## Ga2NP [Pmc2_1], (110) slab, slab thickness = 9.1 Å
DFT (LDA) results
computed Eg: 1.30 eV

## AcNaSe4Si [P2_1/m]
r2SCAN+rVV10 results
computed Eg: 2.48 eV

## CsYZnSe3 (cesium yttrium zinc selenide) [Cmcm]
PBE0 results
computed Eg: 3.80 eV
experimental value: optical gap 2.41 eV (orthorhombic, (010) face)

## (Sc0.625Gd0.375)2O3 [Ia-3], random solid solution
DFT-HSE06 results
computed Eg: 5.53 eV

## LaTaN3 (lanthanum tantalum nitride) [P1]
DFT-HSE06 results
computed Eg: 2.32 eV

## Rb2Pb2Te2S [C2/m]
DFT-HSE06 results
computed Eg: 1.49 eV

## HgZrF5 (mercury zirconium fluoride) [P2_1/c]
DFT-r2SCAN results
computed Eg: 3.68 eV

## Tl2PbNi2O6 [C2/m]
DFT-HSE06 results
computed Eg: 0.00 eV

## Ag2AsRbS4 [I-42m]
DFT-HSE06 results
computed Eg: 1.70 eV

## calcium nitride fluoride (Ca2NF) [R3m]
DFT-HSE06 results
computed Eg: 2.85 eV

## GePd4Si [P4/mmm]
HISS results
computed Eg: 0.00 eV

## In2BP3 [I-4m2]
DFT-HSE06 results
computed Eg: 1.07 eV

## Ti4InSnC2 (titanium indium tin carbide) [P-6m2], (11-20) slab, slab thickness = 6.2 Å
DFT-HSE06 results
computed Eg: 0.00 eV

## Mn-Pt-Pd-Ni compound Mn5PtPdNi3 [Amm2]
DFT-HSE06 results
computed Eg: 0.00 eV

## Fe6GaGe [P-6m2], -3% biaxial strain in the (0001) plane, other dimensions held
DFT-r2SCAN results
computed Eg: 0.00 eV

## Au4SeTe [P4mm]
HSE06+D3(BJ) results
computed Eg: 0.41 eV